First-principles data

Calculations on Si5C in P-6m2 (-3% uniaxial strain along [1-100]) with AM05 yield a calculated E_gap of 0.00 eV.

With r²SCAN, we obtain for Y2Ga3Al in Fmmm, No. 69 an atomic volume of 21.1 Å³/atom.

With r²SCAN, we obtain for Y3FeCo8 in R-3m, No. 166 a plasma energy of 2.97 eV, a root mean square (RMS) electron velocity on the Fermi surface of 2.28 ×10⁵ m/s, a ρ0λ product of 16.7 ×10⁻¹⁶ Ω m², a minimum plasma frequency of 2.84 eV, a maximum plasma energy ħω_p of 3.21 eV and a ρλ product along the best axis of 14.4 ×10⁻¹⁶ Ω m².

Calculations on MgMn5Ti(PO4)6 in P1, No. 1 with r2SCAN+U yield an energy above hull (E_hull) of 73 meV/atom and a mass per unit volume of 3.23 g/cc.

Calculations on cubic SnTe(111)/rhombohedral ZnTiO3(0001) with r2SCAN+rVV10 with HSE06 band edges yield a VBO (SnTe relative to ZnTiO3) of 3.88 eV and a CBO (SnTe relative to ZnTiO3) of -0.627 eV.

With r²SCAN, we obtain for Ir-193 Mossbauer data on La2MgIr3Sb4 in P-4m2, No. 115 a ⟨δ⟩ relative to Ir metal of -0.48 mm/s.

With r²SCAN, we obtain for Ba3Sr4Ag in P4/mmm, No. 123 a number of 5p electrons per barium atom in filled states of 6.0, a mean energy of the filled barium 5p states measured from the Fermi level of -14.74 eV, a number of 4d electrons per silver atom in filled states of 9.9 and a mean energy of the filled silver 4d states measured from the Fermi level of -4.76 eV.

Calculations on FeCo2Sn3 in Cmmm (double counting: fixed, bands: pbesol, kelvin: 600) with PBEsol+DMFT at 600 K with a fixed double counting yield a proportion of states on the magnetic ions at the poorer edge of the DMFT band gap, defined as 0 if the gap is absent or set by a broad band of 0.00 %.

Calculations on MgScCu2 in Fm-3m, No. 225 (-2% biaxial strain in the (111) plane) with LDA yield a density of states within about 0.2 eV of the Fermi energy of 0.708 states/eV per atom and an average Fermi velocity of 4.676 10⁵ m/s.

With r2SCAN+rVV10, we obtain for Rb2Tl2Te2S in C2/m, No. 12 an absorptance averaged over the solar spectrum in the opaque limit of 64 %, a luminous transmittance of a 10 nm thick film of 67 %, a bandwidth of hyperbolic dispersion of 0.71 eV and an interband ε2 averaged over 800–2500 nm of 12.

Calculations on Hg2ZnSeTe2 in Imm2, No. 44 with Stillinger-Weber (force field) yield a bulk modulus K of 49 GPa.

With DD-RSH-CAM, we obtain for I(Se) in Bi4(P2Se6)3 in P-1, No. 2 (site 2i at 0.39 0.83 0.93) a (−/+) defect level above the top of the valence band of 1.54 eV and a (−/+) defect level below the bottom of the conduction band of 0.61 eV.

With r²SCAN, we obtain for RuNb4S8 in P63/mmc a net magnetization of 0.00 Bohr magnetons per atom.

Calculations on DyMnCo4 in P63mc, No. 186 with r²SCAN (remark: 4f levels left out) yield a calculated E_gap of 0.00 eV.

Calculations on La2CoGa6(110) surface in Fm-3m, No. 225 (terminated by 2 Ga over La2CoGa2) with r²SCAN yield a Δz of surface Ga (positive away from the slab center) of -0.11 Å.

Calculations on CdC2O4 in P21/c with r2SCAN shifted to the HSE06 gap yield a direct-transition absorption onset at α = 1 × 10⁴ cm⁻¹ of 5.22 eV, a calculated absorption onset relative to the band gap of 0.09 eV, a direct-transition absorption onset at α = 10 × 10⁴ cm⁻¹ of 5.48 eV, a direct absorption coefficient at 589 nm of 0.00 per μm and an ideal PCE at 0.5 μm absorber thickness (direct transitions only) of 0.0 %.